With PBE+D3(BJ), we obtain for WMoS2Se2 in P-3m1 a conventional cell volume (12 atoms) of 222.7 Å³ and a volume per atom of 18.56 Å³.
Calculations on In2Ga2AlAs5 in Cm with r²SCAN yield a conventional cell volume of 498.7 Å³ and a number of formula units Z of 2.
With LDA, we obtain for Ge5HfN8 in I-4 a conventional cell volume (Z = 2) of 328.0 Å³ and a volume per atom of 11.71 Å³.
Calculations on FeVF6 in R-3 with r²SCAN yield a conventional cell volume (hexagonal axes) of 301.4 Å³, a number of atoms in the cell of 24 and a volume per atom of 12.56 Å³.
Calculations on CuOF in C2/m with PBEsol yield a conventional cell volume of 144.1 Å³ and a number of formula units Z of 4.
With PBEsol, we obtain for TaRuO4 in Cmmm a conventional cell volume of 133.1 Å³ and a number of atoms in the cell of 12.
Calculations on La3SbPN in P21/m with r2SCAN+rVV10 yield a conventional cell volume (12 atoms) of 362.0 Å³.
With r²SCAN, we obtain for Ba8PtIn2 in C2/m a conventional cell volume (22 atoms) of 1138 Å³.
Calculations on Hf4WC5 in P6_3/mmc with r²SCAN yield a conventional cell volume of 238.8 Å³ and a number of formula units Z of 2.
Calculations on ilmenite-type lithium niobate with SevenNet-l3i5 (machine-learned potential) yield a conventional cell volume (hexagonal axes) of 350.5 Å³ and a number of atoms in the cell of 30.
Calculations on Ga2NSb in P3m1 with PBEsol yield a conventional cell volume (Z = 2) of 143.9 Å³.
With r2SCAN+rVV10, we obtain for Rb3AsBr6 in P2_1/c a conventional cell volume (20 atoms) of 722.0 Å³.
With Stillinger-Weber (force field), we obtain for HgZnSeTe in R3m a conventional cell volume (hexagonal axes) of 332.3 Å³ and a number of atoms in the cell of 12.
With LDA, we obtain for RbCaF3 in P4/mbm a conventional cell volume (10 atoms) of 162.5 Å³.
With PBEsol, we obtain for CuSe (copper(II) selenide) in P4/nmm a conventional cell volume (Z = 2) of 72.92 Å³ and a volume per atom of 18.23 Å³.
With PBE, we obtain for ordered Al0.5Sc0.5N in P4/mmm a conventional cell volume (4 atoms) of 40.61 Å³.
With HSE06, we obtain for CuAl2SeTe3 in P1 a conventional cell volume (7 atoms) of 196.2 Å³.
Calculations on Ti6CO2 in P-31m with r²SCAN yield a conventional cell volume (9 atoms) of 111.3 Å³.
With r²SCAN, we obtain for Sr2Cu3AgTe4 in C222 a conventional cell volume of 507.2 Å³ and a number of formula units Z of 2.
With r²SCAN, we obtain for Th2NiZnGe2 in Pmm2 a conventional cell volume (Z = 1) of 125.8 Å³.
Calculations on hexagonal iron germanide with PBEsol yield a conventional cell volume of 82.74 Å³ and a number of formula units Z of 3.
Calculations on AlIn2GaP4 in Pm with PBEsol yield a conventional cell volume of 181.4 Å³ and a number of atoms in the cell of 8.
With r²SCAN, we obtain for Ti2NbB4 in Imm2 a conventional cell volume of 139.0 Å³ and a number of formula units Z of 2.
Calculations on Sc2Ir3Al in P63/mmc with r²SCAN yield a conventional cell volume (Z = 2) of 195.2 Å³.
Calculations on Pb2Sn4S3Se3 in P2/m with MACE-MPA-0 (machine-learned potential) yield a conventional cell volume of 327.5 Å³ and a number of formula units Z of 1.
With PET-OMAD-S (machine-learned potential), we obtain for BaSrAg2Sb2 in P-3m1 a conventional cell volume of 173.0 Å³ and a number of formula units Z of 1.
Calculations on Zr7As2P2 in Imm2 with r²SCAN yield a conventional cell volume (Z = 2) of 429.4 Å³.
Calculations on Sr3In2O5Te in P4/mmm with AM05 yield a conventional cell volume of 199.0 Å³, a number of formula units Z of 1 and a volume per atom of 18.09 Å³.
Calculations on BaCdO2 in Pnma with r2SCAN+rVV10 yield a conventional cell volume (Z = 4) of 266.7 Å³.
With LDA, we obtain for hexagonal pentatitanium trisilicide a conventional cell volume of 234.4 Å³ and a number of formula units Z of 2.
With HSE06, we obtain for BaAlSiN3 in P2_1 a conventional cell volume (Z = 2) of 151.8 Å³.
With r2SCAN+rVV10, we obtain for InTaS2 in R3m a conventional cell volume (hexagonal axes, Z = 3) of 247.7 Å³.